Simulation summary

rhombohedral Pd6Sr2BP [R-3m] was studied in r2SCAN meta-GGA, where its elastic shear modulus equals 30.0 GPa, its elastic modulus (E) equals 82.7 GPa, its Poisson's ratio ν equals 0.38, its theoretical density equals 7.91 g/cm³, its bulk modulus B equals 111 GPa and its Ranganathan–Ostoja-Starzewski anisotropy index equals 1.0.
tetragonal SnAgTe2 [P4/mmm] was studied in r2SCAN meta-GGA, where its net magnetization equals 0.00 μ_B/atom.
Within r2SCAN meta-GGA, orthorhombic YSO [Cmce] is found to have a hole effective mass (harmonic mean over directions) of 0.605 m_e.
Within r2SCAN+rVV10 and r2SCAN, monoclinic In2Au2Se3S [C2] (remark: signs depend on the cell's orientation) is found to have a piezoelectric charge coefficient d14 of 4.2 pC/N, a piezoelectric charge coefficient d16 of 5.8 pC/N, a piezoelectric charge coefficient d21 of 4.4 pC/N, a piezoelectric charge coefficient d22 of -2.7 pC/N, a piezoelectric charge coefficient d23 of -2.9 pC/N and a piezoelectric charge coefficient d25 of 6.9 pC/N.
Within DFT (PBEsol), trigonal RhNaS2 [P-3m1] is found to have a lowest Γ-point phonon frequency excluding acoustic modes (imaginary reported as negative) of 123.5 cm^-1.
Within r2SCAN meta-GGA, monoclinic Cr2Ta4C3As3 [C2/c] is found to have a saturation magnetization of 0.33 T and a spin polarization at the Fermi level of 39 %.
Within r2SCAN meta-GGA, Hf2ZrIrN [Cmcm] is found to have an imaginary part of the interband dielectric function at 3 eV of 11 and an imaginary part of the interband dielectric function at 5 eV of 10.
Within r2SCAN+rVV10, InNbTe2 [P-6m2] is found to have a reflectance dip wavelength of 410 nm and a reflectance at the dip of 35 %.
orthorhombic RhRu [Pmmn] (in the RuPt lattice) was studied in DFT (PBEsol), where its electronic DOS in a window of about ±0.2 eV centered on the Fermi energy equals 1.125 states/eV per atom, its average band velocity magnitude at EF equals 4.554 10⁵ m/s, its directionally averaged bare plasma frequency equals 8.068 eV and its direction-averaged ρλ equals 4.445 10⁻¹⁶ Ω m².
F on O's site next to interstitial F in monoclinic ZrO2 [P21/c] was studied in HSE06 hybrid DFT (remark: F_O–F_i(+2) can rearrange into a lower defect; F_O–F_i can rearrange into a lower defect), where its μ_spin(q = +2) equals 2 Bohr magnetons.
a film of tetragonal ZnSiAs2(101) on tetragonal AgGaS2(101) was studied in r2SCAN+rVV10, where its reversible work per unit area to separate the interface into two free surfaces equals 1.07 J m⁻² and its shortest interatomic distance across the interface equals 2.30 Å.
Within DFT (PBEsol), tetragonal Pd2CrV5 [P-4m2] is found to have a theoretical density of 8.148 g/cm³, an average nearest-neighbor distance ⟨dNN⟩ of 2.430 Å, a unit cell dimension a of 4.734 Å, a cell length c of 4.726 Å, an avg. distance from V to its 14 NNs of 2.750 Å and an avg. distance from Cr to its 14 NNs of 2.747 Å.
tetragonal Sn2YBa [P4/mmm] was studied in r2SCAN meta-GGA, where its DOS at EF with SOC equals 0.46 per eV per atom.
hexagonal FeMnAs [P-62m] (double counting: fixed, bands: r2scan, kelvin: 600) was studied in r2SCAN+DMFT at 600 K with a fixed double counting, where its DMFT magnetic-ion character of the band-edge states (lesser of the two edge values, 0 if there is no gap or a broad band defines it) equals 0.00 % and its DMFT lasting moment m averaged over the Mn sites equals 3.40 Bohr magnetons.
Within r2SCAN+rVV10, amorphous 87GeO2–13SiO2 (mol%) (remark: a learned potential made the glass) is found to have a Cahill-Pohl minimum thermal conductivity at 300 K of 0.69 W/(m·K), a Cahill minimum lattice thermal conductivity κ_min at high temperature of 0.74 W/(m·K), a longitudinal wave velocity of 3.89 km/s and a shear wave velocity of 2.28 km/s.
Within HSE06 hybrid DFT, rhombohedral GaMg2SbO6 [R3] is found to have a calculated energy band gap of 5.06 eV.
monoclinic cobalt thiocyanate [C2/m] was studied in r2SCAN meta-GGA, where its theoretical density equals 2.44 g/cm³, its E_compound − E_competing phases equals 341 meV/atom and its cohesive energy equals 4.92 eV/atom. Experimentally, it has a density of 1.955 g/cm³.
tetragonal Bi2YO4I [P4/mmm] was studied in r2SCAN meta-GGA, where its √⟨u²⟩ per Cartesian component for Y at 298 K equals 0.078 Å, its √⟨u²⟩ per Cartesian component for Bi at 298 K equals 0.076 Å, its √⟨u²⟩ per Cartesian component for O at 298 K equals 0.086 Å and its √⟨u²⟩ per Cartesian component for I at 298 K equals 0.115 Å.
Within r2SCAN meta-GGA, a (10-10)-oriented hexagonal Fe7C3 surface (outermost layer Fe, subsurface 2 Fe) is found to have a change in distance of the outermost Fe atoms from the slab midplane on relaxation of -0.08 Å.
a film of cubic MgO(100) on cubic AgSbF6(100) was studied in r2SCAN+rVV10, where its work per unit area to separate the interface into two free surfaces equals 0.685 J m⁻², its shortest interatomic distance across the interface equals 2.16 Å and its interface dipole potential equals 0.143 eV.
Within r2SCAN meta-GGA, ThGeO4 [I41/a] is found to have an electron effective mass of 0.76 m_e.
orthorhombic RhNiY2 [Amm2] was studied in r2SCAN meta-GGA, where its 4d-projected local density of states at the Fermi level per eV per yttrium atom equals 0.52, its 3d-projected local density of states at the Fermi level per eV per nickel atom equals 0.30 and its 4d-projected local density of states at the Fermi level per eV per rhodium atom equals 0.27.
Within r2SCAN+rVV10 shifted to the HSE06 gap, monoclinic NpIn2CdCl8 [P2/m] is found to have a static refractive index n(0) of 2.04, an ε∞ of 4.18, a refractive index n (λ = 589 nm) of 2.18, a birefringence Δn at long wavelengths of 0.206, an optical anisotropy Δn (589 nm) of 0.348 and an energy at which direct absorption first reaches 1 per micrometre of 1.79 eV.
Within r2SCAN+rVV10, tetragonal BiSr2BaN [P4/mmm] is found to have an absolute value of the nuclear quadrupole coupling constant of strontium of 148 MHz, a highest Sr NQR frequency of 24.7 MHz, a bismuth electric field gradient (Vzz) of 20.0 ×10²¹ V/m², a Bi-site field-gradient asymmetry parameter of 0.00, an absolute value of the nuclear quadrupole coupling constant of bismuth of 204 MHz and a highest Bi NQR frequency of 34.0 MHz.